## Zr6Hf2SiCN4 (C2, No. 5)
r²SCAN results
theoretical band gap: 0.00 eV

## In2Po5 (C2/m, No. 12)
HSE results
theoretical band gap: 0.73 eV

## RbK3Cu4O4 (rubidium potassium copper oxide) (Imm2, No. 44)
GGA-PBEsol results
theoretical band gap: 1.15 eV

## Mg5S3Se2 (Cm, No. 8), (001) plane strained biaxially by +2.4%, remaining dimensions unchanged
DD-PBE0 results
theoretical band gap: 4.36 eV

## Ba4CaS5 (barium calcium sulfide) (R-3m, No. 166)
r²SCAN results
theoretical band gap: 2.49 eV

## Ba3SrTa2O9 (barium strontium tantalum oxide) (P-3m1, No. 164), +2.4% isotropic strain within the (10-10) plane
TM results
theoretical band gap: 3.40 eV

## C12H10P2Te2 (P1)
MN15 results
theoretical band gap: 3.18 eV

## intermetallic W3Mo5 (P4/mmm, No. 123), lattice fixed to that of W3Cr5
optB88-vdW results
theoretical band gap: 0.00 eV

## Mn4Fe10Si4Bi5 (Cmmm, No. 65)
r²SCAN results
theoretical band gap: 0.00 eV

## FrRb3Te2 (francium rubidium telluride) (P-4m2, No. 115)
PBEsol+SOC results
theoretical band gap: 1.46 eV

## Remeika phase Sn13Co4La3
r²SCAN results
theoretical band gap: 0.00 eV
measured: band gap 0 eV (cP40 (Pr3Rh4Sn13 type), a metal, no gap)

## intermetallic In3RhGa2 (Immm, No. 71), lattice fixed to that of Mg3RhGa2
optB86b-vdW results
theoretical band gap: 0.00 eV